First-principles data

Crystal, Space group, Functional, Result
tetragonal PdV, P4/mmm, DFT-PBEsol, volume 13.6 Å³/atom
orthorhombic CuNa₂CsO₂, Pnnm, r²SCAN with spin–orbit coupling, valence spin splitting 0.00 meV; valence spin splitting coefficient α 0.00 eV Å; conduction spin splitting 0.00 meV; conduction spin splitting coefficient α 0.00 eV Å